DFT results

tetragonal Y5CuGa4 intermetallic (P4/mmm) | r2SCAN | PDOS(EF) of yttrium 4d orbitals per eV per atom of Y 0.77 | PDOS(EF) of copper 3d orbitals per eV per atom of Cu 0.24 | PDOS(EF) of gallium 4s orbitals per eV per atom of Ga 0.045 | PDOS(EF) of gallium 4p orbitals per eV per atom of Ga 0.30
Ba3Pd4Ag2 (C2/m) | r2SCAN | PDOS(EF) of barium 5d orbitals per eV per atom of Ba 0.51 | PDOS(EF) of palladium 4d orbitals per eV per atom of Pd 0.19 | PDOS(EF) of silver 4d orbitals per eV per atom of Ag 0.049
hexagonal Sc2Pt7Al12 intermetallic (P-6) | r2SCAN | PDOS(EF) of scandium 3d orbitals per eV per atom of Sc 0.66 | PDOS(EF) of platinum 5d orbitals per eV per atom of Pt 0.16 | PDOS(EF) of aluminum 3p orbitals per eV per atom of Al 0.27
tetragonal CoAgAl2 intermetallic (P4/mmm) | r2SCAN | PDOS(EF) of cobalt 3d orbitals per eV per atom of Co 0.32 | PDOS(EF) of silver 4d orbitals per eV per atom of Ag 0.038 | PDOS(EF) of aluminum 3p orbitals per eV per atom of Al 0.17
CrFeAl2 (Fm-3m) | r2SCAN | PDOS(EF) of chromium 3d orbitals per eV per atom of Cr 0.24 | PDOS(EF) of iron 3d orbitals per eV per atom of Fe 1.07 | PDOS(EF) of aluminum 3p orbitals per eV per atom of Al 0.15
tetragonal TaIr4Al3 intermetallic (P4/mmm) | r2SCAN | PDOS(EF) of tantalum 5d orbitals per eV per atom of Ta 0.64 | PDOS(EF) of iridium 5d orbitals per eV per atom of Ir 0.17 | PDOS(EF) of aluminum 3p orbitals per eV per atom of Al 0.061
La4BiTe3 (Cmmm) | r2SCAN+rVV10 | PDOS(EF) of lanthanum 5d orbitals per eV per atom of La 0.78 | PDOS(EF) of lanthanum 4f orbitals per eV per atom of La 0.18 | PDOS(EF) of bismuth 6s orbitals per eV per atom of Bi 0.002 | PDOS(EF) of bismuth 6p orbitals per eV per atom of Bi 0.11 | PDOS(EF) of tellurium 5s orbitals per eV per atom of Te 0.004 | PDOS(EF) of tellurium 5p orbitals per eV per atom of Te 0.060
rhombohedral CaMg2Au4In intermetallic (R-3m) | r2SCAN | PDOS(EF) of calcium 3d orbitals per eV per atom of Ca 0.41 | PDOS(EF) of gold 5d orbitals per eV per atom of Au 0.057 | PDOS(EF) of indium 5s orbitals per eV per atom of In 0.096 | PDOS(EF) of indium 5p orbitals per eV per atom of In 0.54
LiPd2Sn (Fm-3m) | r2SCAN | PDOS(EF) of palladium 4d orbitals per eV per atom of Pd 0.29 | PDOS(EF) of tin 5s orbitals per eV per atom of Sn 0.073 | PDOS(EF) of tin 5p orbitals per eV per atom of Sn 0.59
hexagonal Cu6AgGa intermetallic (P-6m2) | r2SCAN | PDOS(EF) of copper 3d orbitals per eV per atom of Cu 0.085 | PDOS(EF) of silver 4d orbitals per eV per atom of Ag 0.045 | PDOS(EF) of gallium 4s orbitals per eV per atom of Ga 0.070 | PDOS(EF) of gallium 4p orbitals per eV per atom of Ga 0.42
tetragonal SrIn2Ga intermetallic (P4/nmm) | r2SCAN | PDOS(EF) of strontium 4d orbitals per eV per atom of Sr 0.34 | PDOS(EF) of indium 5s orbitals per eV per atom of In 0.11 | PDOS(EF) of indium 5p orbitals per eV per atom of In 0.31 | PDOS(EF) of gallium 4s orbitals per eV per atom of Ga 0.069 | PDOS(EF) of gallium 4p orbitals per eV per atom of Ga 0.20
TaMn2Ni9 (P4/mmm) | r2SCAN | PDOS(EF) of tantalum 5d orbitals per eV per atom of Ta 0.37 | PDOS(EF) of manganese 3d orbitals per eV per atom of Mn 0.17 | PDOS(EF) of nickel 3d orbitals per eV per atom of Ni 0.49